Simulation summary

Zr6AgSb2 in P-62m, hexagonal by r2SCAN => mean ε2 over 800–2500 nm (interband only, no Drude term) 31
KLiAgCl3 in P21/m, monoclinic by r2SCAN+rVV10 shifted to the HSE06 gap => photon energy hν at the 1 per micron onset of direct absorption 4.63 eV, calculated onset energy in excess of the band gap E_g 0.28 eV, photon energy hν at the 10 per micron onset of direct absorption 6.15 eV, direct-transition absorption coefficient α(589 nm) 0.00 per μm, photovoltaic efficiency limit of a 0.5 μm film from direct optical transitions 0.0 %
ZrPt2SSe5 in P3m1, trigonal, ε_[0001] = +0.75%, uniaxial by rVV10 => lowest ω_opt(Γ) (< 0 if imaginary) 24.46 cm⁻¹
cubic NbC, temperature: 300 K by r2SCAN => frequency below which phonons contribute 50% of κ_L 157 cm⁻¹, frequency below which phonons contribute 90% of κ_L 204 cm⁻¹
WSe2 homobilayer by r2SCAN+rVV10 (remark: this method failed a lab check: work of separation) => separation energy per unit area 0.354 J m-2
ZrCoRhAl in F-43m by r2SCAN => mean atomic volume 14.9 Å3/atom
B2 FeAl by PBEsol+DMFT => maximum long-time d-shell magnetic moment in the paramagnetic phase 0.559 Bohr magnetons, maximum short-time (τ = 0) d-shell moment 1.722 Bohr magnetons
GaAs, temperature: 300 by r2SCAN => lattice thermal conductivity along the most conductive direction at 300 K (BTE, r2SCAN) 44.26 W/m-K, isotopically pure average lattice thermal conductivity at 300 K (r2SCAN, BTE) 45.29 W/m-K, 4ph scattering rate Γ_4ph normalised by the total rate for heat-carrying modes at 300 K (BTE with r2SCAN force constants) 10.3 %, phonon mean-free-path at a normalised accumulated thermal conductivity of 0.5 at 300 K (Peierls–Boltzmann equation, r²SCAN) 180.2 nm, lattice thermal conductivity κ_a at 300 K from r2SCAN BTE calculations 44.26 W/m-K, lattice thermal conductivity along the b axis at 300 K (BTE, r2SCAN) 44.26 W/m-K; vs expt.: thermal conductivity 46 W/(m K) (typical value)
V6AuSi in Pm-3 by r2SCAN => magnetic moment 0.40 μB/atom
CsHF in C2/m, monoclinic, at 3 gigapascals by PBEsol => mean atomic volume 18.5 Å3/atom
InAlN2 in Pna21, orthorhombic by r2SCAN => max. longitudinal piezo coefficient e 1.20 C/m2, maximum longitudinal piezoelectric coefficient d_33* 5.4 pC/N, largest piezoelectric shear constant d 7.4 pC/N, magnitude of d_h 0.0 pC/N, maximum g_33 over all directions 49.5 mV m/N, max. coupling kt² 4.3 %
CBr3F in Pnma, orthorhombic by LDA => calculated bandgap energy 3.16 eV
TlScMo2O8 in P-3m1, trigonal by r2SCAN => principal component of the electric field gradient at the thallium site -10.6 ×10²¹ V/m², EFG asymmetry (Tl) 0.00, principal component of the electric field gradient at the scandium site -0.89 ×10²¹ V/m², EFG asymmetry (Sc) 0.00, magnitude of the Sc quadrupole coupling constant 4.72 MHz, highest nuclear quadrupole resonance frequency of scandium 1.01 MHz
Ca2Pt3 in Cmce, orthorhombic by r2SCAN => density of states at the Fermi energy including spin-orbit interaction 0.27 per eV per atom, SOC-corrected cohesive energy 4.88 eV per atom
Y4AsP2S in P2/m, monoclinic by r2SCAN => absorption cross section per particle volume (C_abs/V) for a small sphere immersed in water, 400 to 700 nm 9.7 μm²/μm³, absorption cross section per particle volume (C_abs/V) for a small sphere immersed in water, 700 to 1350 nm 15 μm²/μm³
Hg2SnS2Te in I4/mmm, at 4.5 GPa by PBEsol => calculated bandgap energy 0.00 eV